{"formula": "Sn2PtSc2", "sg": "C2/m, no. 12", "xc": "r²SCAN", "N(EF) including spin-orbit coupling [per eV per atom]": 0.66}
{"formula": "NiSi/GaN(0001) interface", "xc": "r2SCAN with HSE06 band edges", "remark": "this method failed its lab check", "Ec − EF at the interface [eV]": 1.14, "EF − Ev at the interface [eV]": 2.02}
{"formula": "Lu3Au3Bi4", "sg": "I-43d", "case": "(211) surface", "xc": "r²SCAN", "remark": "may be polar", "surface energy [J/m²]": 0.78}
{"formula": "Sn2Au3AgPd6", "sg": "Cm, no. 8", "xc": "PBEsol", "bulk elastic modulus [GPa]": 168}
{"formula": "Pt7Au2", "sg": "P-31m", "case": "(0001) surface, 13.7 Å film", "xc": "r²SCAN", "surface energy [J/m²]": 1.57}
{"formula": "AlKSeS", "sg": "C2, no. 5", "xc": "r²SCAN", "average electron effective mass [m₀]": 0.31}
{"formula": "Nb2ZrZnO8", "sg": "P2, no. 3", "case": "p-type transport", "xc": "r2SCAN+SOC", "thermopower at 900 K for a doping level of 1e+18 cm⁻³ [uV/K]": 834, "thermopower at 900 K for a doping level of 1e+19 cm⁻³ [uV/K]": 635, "thermopower at 900 K for a doping level of 1e+20 cm⁻³ [uV/K]": 437, "thermopower at 900 K for a doping level of 1e+21 cm⁻³ [uV/K]": 240}
{"formula": "C8H7KS2", "sg": "P21/c, no. 14", "xc": "r2SCAN+rVV10 shifted to the HSE06 gap", "refractive index at 589 nm at 38° to the c axis": 1.83, "index of refraction along b at a wavelength of 589 nm": 2.00, "refractive index at 589 nm for light polarized at 45° to a": 2.16}
{"formula": "AlCu3Sr2Ge4", "sg": "P-4m2, no. 115", "xc": "r²SCAN", "λep": 0.35, "percentage of the electron-phonon coupling constant λ from the three lowest branches [%]": 21, "superconducting transition temperature [K]": 0.00, "anisotropic Tc [K]": 0.00, "phonon-enhanced Sommerfeld coefficient [mJ/(K² mol of formula units)]": 9.1, "sum of the spin-up and spin-down DOS at the Fermi energy [per eV per atom]": 0.29}
{"formula": "Cu2TiSe2Te", "sg": "Imm2", "case": "-3% biaxial strain in the (001) plane", "xc": "r²SCAN", "hole effective mass mh* harmonically averaged over directions [m₀]": 0.499, "strain energy [meV per atom]": 8.422, "average in-plane stress (tensile positive) [GPa]": -1.839}
{"formula": "Cd3MgSeTe3", "sg": "Amm2, no. 38", "xc": "LDA", "Debye temperature from elastic constants [K]": 173.7}
{"formula": "Bi5Pt3Te", "sg": "P2/m, no. 10", "xc": "r2SCAN+rVV10", "principal EFG component Vzz at the Te site [×10²¹ V/m²]": 8.30}
{"formula": "ZnInF3", "sg": "Pm-3m", "xc": "r²SCAN", "linear pressure coefficient of Eg [meV/GPa]": -13.5, "theoretical volume deformation potential of the band gap aV [eV]": 1.16, "theoretical slope of the minimum direct gap vs. ln(V/V0) [eV]": 0.55, "modulus of hydrostatic compression [GPa]": 85.8}
{"formula": "AlIn2As3", "sg": "I-4m2, no. 119", "xc": "r2SCAN and r2SCAN+rVV10", "remark": "signs depend on the cell's orientation", "linear electro-optic coefficient r51 [pm/V]": -2.23, "linear electro-optic coefficient r13 [pm/V]": -1.84}
{"formula": "W3NiB3", "sg": "Cmcm", "xc": "r²SCAN", "ΔHf [eV/atom]": -0.44}
{"formula": "RhRbF4", "sg": "I4/mcm, no. 140", "xc": "HSE06", "theoretical electronic band gap [eV]": 2.76}